Formula, Case, Theory, Thickness excluding van der Waals radii [Å], Average outward relaxation of the first-neighbor shell around the defect [Å], Maximum host-atom displacement Δr_max [Å]
CF2Ti2, "neutral vacancy on the Ti sublattice in a sheet, periodic cell with 45 atoms", r2SCAN, 4.856, 0.158, 0.299